Simulation summary

At the r2SCAN meta-GGA level, ZnGd2Si2 (space group P4/mbm, #127) shows a volume of the conventional unit cell of 208.1 Å³ and a number of atoms in the cell of 10. At the DFT (PBEsol) level, TiO2 (space group P42/nmc) shows a volume of the unit cell (6 atoms) of 57.99 Å³ and a volume per atom of 9.665 Å³. According to DFT (PBE), GeSi6 (space group R3m, #160) has a cell volume (hexagonal axes) of 875.4 Å³ and a number of formula units Z of 6. At the r2SCAN+rVV10 level, spinel Sc2MgS4 shows a conventional cell volume of 1201 Å³ and a number of atoms in the cell of 56. According to r2SCAN meta-GGA, TaNa3O4 (space group I-43m, #217) has a unit cell volume of 770.6 Å³, a number of atoms in the cell of 64 and a volume per atom of 12.04 Å³. According to r2SCAN+rVV10, La2SbO (space group P4/nmm, #129) has a volume of the unit cell (Z = 2) of 205.5 Å³. At the DFT (PBEsol) level, Zn2Ni2Sr (space group Fmmm, #69) shows a volume of the unit cell (Z = 4) of 338.8 Å³. According to BEEF-vdW, Al2SnNi4Y (space group C2/m, #12) has a unit cell volume of 255.0 Å³ and a number of formula units Z of 2.